C15H15N5O3Zn (space group P-1)
functional: r2SCAN+rVV10
2p orbital population per N atom (occupied states): 3.7
occupied N 2p band centre relative to the VBM: -5.62 eV
1s orbital population per H atom (occupied states): 0.7
occupied H 1s band centre relative to the VBM: -6.95 eV

Cs2Ag2PbBr6 (space group #12)
functional: r2SCAN+rVV10
5p orbital population per Cs atom (occupied states): 6.0
occupied Cs 5p band centre relative to the VBM: -7.54 eV
4d orbital population per Ag atom (occupied states): 9.9
occupied Ag 4d band centre relative to the VBM: -2.69 eV
6s orbital population per Pb atom (occupied states): 2.0
occupied Pb 6s band centre relative to the VBM: -6.82 eV

C14H26Cu2N4O10 (space group #2)
functional: r2SCAN+rVV10
2p orbital population per C atom (occupied states): 2.5
occupied C 2p band centre relative to the VBM: -5.87 eV
2p orbital population per O atom (occupied states): 4.8
occupied O 2p band centre relative to the VBM: -4.44 eV

IrGe2 (space group Pnnm)
functional: r2SCAN
5d orbital population per Ir atom (occupied states): 8.0
centre of gravity of the occupied Ir 5d states with respect to the Fermi energy: -3.03 eV
4s orbital population per Ge atom (occupied states): 1.5
centre of gravity of the occupied Ge 4s states with respect to the Fermi energy: -8.44 eV
4p orbital population per Ge atom (occupied states): 2.5
centre of gravity of the occupied Ge 4p states with respect to the Fermi energy: -3.61 eV

Ba3ScTe2O9 (space group #164)
functional: r2SCAN
5p orbital population per Te atom (occupied states): 1.6
centre of gravity of the occupied Te 5p states with respect to the Fermi energy: -7.14 eV
2p orbital population per O atom (occupied states): 5.0
centre of gravity of the occupied O 2p states with respect to the Fermi energy: -4.40 eV

Hf2GaAl5 (space group Pbam)
functional: r2SCAN
5d orbital population per Hf atom (occupied states): 3.5
centre of gravity of the occupied Hf 5d states with respect to the Fermi energy: -3.04 eV
4s orbital population per Ga atom (occupied states): 1.0
centre of gravity of the occupied Ga 4s states with respect to the Fermi energy: -7.36 eV
4p orbital population per Ga atom (occupied states): 2.2
centre of gravity of the occupied Ga 4p states with respect to the Fermi energy: -4.28 eV

PdBi2 (space group I4/mmm)
functional: r2SCAN+rVV10
4d orbital population per Pd atom (occupied states): 9.3
centre of gravity of the occupied Pd 4d states with respect to the Fermi energy: -3.44 eV
6s orbital population per Bi atom (occupied states): 1.9
centre of gravity of the occupied Bi 6s states with respect to the Fermi energy: -11.10 eV
6p orbital population per Bi atom (occupied states): 3.1
centre of gravity of the occupied Bi 6p states with respect to the Fermi energy: -3.45 eV

YAlSe3 (space group Pm)
functional: r2SCAN+rVV10
4d orbital population per Y atom (occupied states): 1.8
3p orbital population per Al atom (occupied states): 1.7
4p orbital population per Se atom (occupied states): 4.6
occupied Se 4p band centre relative to the VBM: -2.11 eV